First-principles data

Crystal & Symmetry & Case & Theory & Result \\
\hline
AgZn$_2$BO$_4$ & I$\bar{4}$2m & - & PBEsol & lowest zone-centre optic mode frequency (negative when imaginary) 74.91 cm^-1 \\
Ba$_4$N$_2$ClI & R$\bar{3}$m & - & r2SCAN & lowest zone-centre optic mode frequency (negative when imaginary) 29.71 cm^-1; average κ$_L$ at room temperature 1.101 W/m-K; lattice thermal conductivity perpendicular to the c axis at room temperature 1.313 W/m-K; κ$_L$,c(300 K) 0.677 W/m-K; lattice thermal conductivity (κ$_{xx}$ + κ$_{yy}$ + κ$_{zz}$)/3 at room temperature with one isotope per element 1.102 W/m-K \\
Ga2AlP2As & P3m1 & - & PET-MAD-S 1.6 (machine-learned potential) & lowest zone-centre optic mode frequency (negative when imaginary) 69.36 cm^-1 \\
PtSbTe & Pmn2$_1$ & - & MACE-MPA-0 (machine-learned potential) & lowest zone-centre optic mode frequency (negative when imaginary) 52.90 cm^-1 \\
Sr$_2$Ca$_2$IBr$_7$ & Cm & - & r²SCAN+D3(BJ) & lowest zone-centre optic mode frequency (negative when imaginary) 29.11 cm^-1 \\
PbCdSn$_2$Te$_4$ & P2/m & -1.6% uniaxial strain along [001] & r2SCAN & lowest zone-centre optic mode frequency (negative when imaginary) 15.08 cm^-1 \\
Na$_2$HgSiS$_3$Se & Cm & - & PBEsol & lowest zone-centre optic mode frequency (negative when imaginary) 47.41 cm^-1; average ε$_∞$ 5.805; long-wavelength index of refraction (isotropic average) 2.409 \\
KSnH & Ama2 & -3% biaxial strain in the (001) plane, other dimensions held & PET-OMAD-S (machine-learned potential) & lowest zone-centre optic mode frequency (negative when imaginary) 53.25 cm^-1 \\
zinc-blende InP & F-43m & +2% biaxial strain in the (110) plane, other dimensions held & CHGNet 0.3.0 (machine-learned potential) & lowest zone-centre optic mode frequency (negative when imaginary) 189.8 cm^-1 \\
Be2CdZnSe4 & P3m1 & - & r²SCAN+D3(BJ)-ATM & lowest zone-centre optic mode frequency (negative when imaginary) 33.24 cm^-1; average ε$_∞$ 6.030; long-wavelength index of refraction (isotropic average) 2.456 \\
Ag$_4$Al$_3$ & Immm & +2% biaxial strain in the (001) plane, other dimensions held & r2SCAN & lowest zone-centre optic mode frequency (negative when imaginary) 46.56 cm^-1 \\
CuHg$_2$AlTe$_4$ & I$\bar{4}$2m & - & LDA & lowest zone-centre optic mode frequency (negative when imaginary) 31.60 cm^-1 \\
Pb4CdTe5 & Immm & - & PBEsol & lowest zone-centre optic mode frequency (negative when imaginary) -36.95 cm^-1 \\
Cd$_2$Be$_3$STe$_4$ & R3m & - & PBEsol & lowest zone-centre optic mode frequency (negative when imaginary) 28.70 cm^-1 \\
Cd$_2$OSe & I$\bar{4}$2d & - & WC & lowest zone-centre optic mode frequency (negative when imaginary) 38.62 cm^-1 \\
LaLuCo$_2$Si$_2$ & Imma & +2.4% uniaxial strain along [100], other dimensions held & PBEsol & lowest zone-centre optic mode frequency (negative when imaginary) 90.25 cm^-1 \\